cubic Sc3TlN in Pm-3m, No. 221 | r2SCAN+rVV10 | net moment: 0.00 μB/formula unit
hexagonal BiScO2 in P6_3/mmc, No. 194 | r2SCAN+rVV10 | total magnetic moment: 0.00 μB/formula unit
cubic MnCuGe in F-43m, No. 216 | r2SCAN meta-GGA | net magnetic moment: 4.00 μB per formula unit
rhombohedral Ca4CrV3O12 in R-3, No. 148 | r2SCAN+U | total magnetic moment: 5.0 μB per formula unit
orthorhombic Li4Mn2As3 in C222, No. 21 | r2SCAN meta-GGA | M_tot per f.u.: 4.00 μB
Co4Al3Ge in P4/mmm | r2SCAN meta-GGA (remark: another spin order may be lower) | total spin moment: 1.68 μB per formula unit
rhombohedral LiSmTe2 in R-3m, No. 166 | GGA-PBEsol (remark: other calculations of this phase find no net moment) | net moment per formula unit: 5.09 μB
Mo4GaSe8 in F-43m | GGA-PBEsol (remark: doubtful: the smearing may have much effect on the result; another spin order may be lower) | total spin moment per formula unit: 0.83 μB
rhombohedral ZnHfO3 in R-3c, No. 167 | r2SCAN meta-GGA | magnetic moment: 0.00 μB per formula unit
trigonal Ga12OS11 in P321, No. 150 | HSE06+D3 | magnetic moment: 0.00 μB/formula unit
GdAgGe in P-62m | vdW-DF3-opt2 | magnetic moment per formula unit: 7.0 μB
trigonal BeHfTe in P-3m1, No. 164 | r2SCAN meta-GGA | net magnetic moment: 0.00 μB/formula unit